Simulation summary

| Formula | Symmetry | Theory | ΔE_f [eV/atom] | measured |
|---|---|---|---|---|
| FeSiF₆ | P1̄ | r2SCAN+U | -3.11 | - |
| Au₃Zr₃Hf₂B | P6₃/mcm | GGA-PBE | -0.55 | - |
| SnCs₂S₃ | C2/m | r2SCANh | -1.16 | - |
| Ca3Sc2Si3O12 | Ia-3d | r²SCAN | -3.46 | - |
| CoK₂O₂ | Ibam | r2SCAN+rVV10 | -1.30 | - |
| HBO₂ | Cc | r2SCAN+D4 | -1.99 | HBO2 (phase not stated): formation enthalpy = -794.25 kJ/mol (298.15 K) |
| K2Na4(O2)3 | P-6m2 | HSE | -1.03 | - |
| ZrCs₂O₃ | Cmcm | r²SCAN | -2.67 | - |
| CrYO₄ | I4₁/amd | GGA-PBEsol | -2.68 | - |
| AsSeI | P2₁/c | r2SCAN+D4 | -0.18 | - |
| HfTlCsO₃ | Cmcm | r²SCAN | -2.44 | - |
| FeTiAs | P4/nmm | r²SCAN | -0.68 | - |
| FeTiBaAs₂ | Cmme | r²SCAN | -0.90 | - |
| TaNiBa₂O₆ | R3m | r²SCAN | -2.75 | - |
| NbPbS₂ | P6̄m2 | r²SCAN | -1.02 | - |
| CsBr₂Cl | Pnma | r2SCAN+rVV10 | -1.23 | - |